{"formula": "monoclinic CrMo2S4", "sg": "C2/m", "xc": "r²SCAN+rVV10", "cell volume [Å³]": 226.1, "number of formula units Z": 2}
{"formula": "rhombohedral La5PSe4", "sg": "R-3m", "xc": "r²SCAN+rVV10", "conventional cell volume (hexagonal axes, 30 atoms) [Å³]": 840.9}
{"formula": "CaIrNiSi2", "sg": "I-4m2", "xc": "LDA", "unit-cell volume (Z = 2) [Å³]": 153.8}
{"formula": "tetragonal LiMg2Ni5B", "sg": "I4mm", "xc": "r²SCAN", "cell volume V (Z = 2) [Å³]": 206.3}
{"formula": "monoclinic ScSn3C3N", "sg": "Pm", "xc": "PBEsol", "volume of the conventional unit cell (8 atoms) [Å³]": 124.9}
{"formula": "monoclinic TlBeCl3", "sg": "C2/m", "xc": "r²SCAN+rVV10", "unit cell volume (20 atoms) [Å³]": 480.0, "volume per atom [Å³]": 24.00}
{"formula": "tetragonal Mg2Cd3ZnS6", "sg": "P-4m2", "xc": "PET-MAD-S 1.6 (machine-learned potential)", "unit cell volume [Å³]": 280.7, "number of atoms in the cell": 12}
{"formula": "hexagonal La6NiBi2", "sg": "P-62m", "xc": "r²SCAN+rVV10", "cell volume V [Å³]": 285.7, "number of formula units Z": 1}